Calculated properties

PdSr₂C₃ (P3m1)
functional: PBEsol, harmonic, at constant volume
vibrational heat capacity at 298 K from PBEsol harmonic phonon calculations: 102.0 J/(mol K)

KLi2BN2 (I4/mmm)
functional: PBEsol, harmonic, at constant volume
vibrational heat capacity at 298 K from PBEsol harmonic phonon calculations: 108.6 J/(mol K)

Li2ScCuSb2 (P3m1), element: Sb
functional: PBEsol, harmonic, at constant volume
vibrational heat capacity at 298 K from PBEsol harmonic phonon calculations: 136.2 J/(mol K)

fluorite-type CoF₂
functional: PBEsol, harmonic
vibrational heat capacity at 298 K from PBEsol harmonic phonon calculations: 64.5 J/(mol K)
expt.: CoF2 (P42/mnm): heat capacity 68.9 J/(mol K) (298 K)

TaRuSb (F-43m), element: Sb
functional: PBEsol, harmonic, at constant volume
vibrational heat capacity at 298 K from PBEsol harmonic phonon calculations: 70.5 J/(mol K)

IrBaSi (P2₁3)
functional: PBEsol, harmonic, at constant volume
vibrational heat capacity at 298 K from PBEsol harmonic phonon calculations: 70.2 J/(mol K)

Zr₂B₂S (P6₃/mmc)
functional: PBEsol, harmonic, at constant volume
vibrational heat capacity at 298 K from PBEsol harmonic phonon calculations: 93.5 J/(mol K)

InMgKAs₂ (I-4m2), element: K
functional: PBEsol, harmonic, at constant volume
vibrational heat capacity at 298 K from PBEsol harmonic phonon calculations: 119.0 J/(mol K)

HfLiKTe₃ (Cmcm)
functional: PBEsol, harmonic, at constant volume
vibrational heat capacity at 298 K from PBEsol harmonic phonon calculations: 141.6 J/(mol K)

LuHoS₃ (R3)
functional: PBEsol, harmonic, at constant volume
vibrational heat capacity at 298 K from PBEsol harmonic phonon calculations: 115.5 J/(mol K)

InNdS₂ (Fd-3m)
functional: PBEsol, harmonic, at constant volume
vibrational heat capacity at 298 K from PBEsol harmonic phonon calculations: 95.6 J/(mol K)

AcP (Fm-3m)
functional: PBEsol, harmonic, at constant volume
vibrational heat capacity at 298 K from PBEsol harmonic phonon calculations: 47.6 J/(mol K)

FeLi₂IO₆ (R-3)
functional: PBEsol, harmonic, at constant volume
vibrational heat capacity at 298 K from PBEsol harmonic phonon calculations: 192 J/(mol K)

AlZnIr₂ (P4/mmm)
functional: PBEsol, harmonic, at constant volume
vibrational heat capacity at 298 K from PBEsol harmonic phonon calculations: 91.6 J/(mol K)

BaHoNi2O6 (R3)
functional: PBEsol, harmonic, at constant volume
vibrational heat capacity at 298 K from PBEsol harmonic phonon calculations: 207 J/(mol K)

Cd₂LuCsTe₄ (P3m1)
functional: PBEsol, harmonic, at constant volume
vibrational heat capacity at 298 K from PBEsol harmonic phonon calculations: 196.0 J/(mol K)

CrVO4-type VInO₄
functional: PBEsol, harmonic, at constant volume
vibrational heat capacity at 298 K from PBEsol harmonic phonon calculations: 111.0 J/(mol K)

Al₂YGe₂ (P-3m1), element: Ge
functional: PBEsol, harmonic, at constant volume
vibrational heat capacity at 298 K from PBEsol harmonic phonon calculations: 115.0 J/(mol K)

HfCaO₃ (R3c)
functional: PBEsol, harmonic, at constant volume
vibrational heat capacity at 298 K from PBEsol harmonic phonon calculations: 100.0 J/(mol K)

K₃RbS₂ (P-4m2), element: K
functional: PBEsol, harmonic, at constant volume
vibrational heat capacity at 298 K from PBEsol harmonic phonon calculations: 145.2 J/(mol K)

Cd₂Sm (P6/mmm)
functional: PBEsol, harmonic, at constant volume
vibrational heat capacity at 298 K from PBEsol harmonic phonon calculations: 73.5 J/(mol K)

Pt₂LuBa (Pmmn)
functional: PBEsol, harmonic, at constant volume
vibrational heat capacity at 298 K from PBEsol harmonic phonon calculations: 98.0 J/(mol K)

RbAc2CuTeSe3 (Cmcm), element: Cu
functional: PBEsol, harmonic, at constant volume
vibrational heat capacity at 298 K from PBEsol harmonic phonon calculations: 195.2 J/(mol K)

YAl2C2 (P-3m1), element: Y
functional: PBEsol, harmonic, at constant volume
vibrational heat capacity at 298 K from PBEsol harmonic phonon calculations: 91.5 J/(mol K)

HfOsP (Pnma)
functional: PBEsol, harmonic, at constant volume
vibrational heat capacity at 298 K from PBEsol harmonic phonon calculations: 68.1 J/(mol K)

SnPb₃Te₄ (R-3m)
functional: PBEsol, harmonic, at constant volume
vibrational heat capacity at 298 K from PBEsol harmonic phonon calculations: 197.6 J/(mol K)

AlNaSiS₄ (I-4)
functional: PBEsol, harmonic, at constant volume
vibrational heat capacity at 298 K from PBEsol harmonic phonon calculations: 148.4 J/(mol K)

ScHo₃As₄ (Pm-3m), element: Sc
functional: PBEsol, harmonic, at constant volume
vibrational heat capacity at 298 K from PBEsol harmonic phonon calculations: 190.4 J/(mol K)

AlInPd₂ (Fm-3m)
functional: PBEsol, harmonic, at constant volume
vibrational heat capacity at 298 K from PBEsol harmonic phonon calculations: 95.6 J/(mol K)

BiY (P6₃/mmc), element: Y
functional: PBEsol, harmonic, at constant volume
vibrational heat capacity at 298 K from PBEsol harmonic phonon calculations: 48.8 J/(mol K)

Pd₂Sr₃As₂ (Immm)
functional: PBEsol, harmonic, at constant volume
vibrational heat capacity at 298 K from PBEsol harmonic phonon calculations: 170.1 J/(mol K)

Ni₂HoBaO₅ (P4/mmm)
functional: PBEsol, harmonic, at constant volume
vibrational heat capacity at 298 K from PBEsol harmonic phonon calculations: 186.3 J/(mol K)